HSE06+D3 predicts that a two-dimensional structure of Sn2HfS2Se4 (space group C2/m) (number of layers: 1) has a computed band-gap energy of 1.13 eV. r2SCAN predicts that La2BC2 (space group C2/m) has a color coordinate L* of 53, a redness (a*) of 3, a CIE 1976 b* coordinate of -4 and a C* (CIELAB color) of 5.